KLaGeSe₄ (P2₁) was studied in r2SCAN+rVV10, where its magnetic moment equals 0.00 μB per formula unit.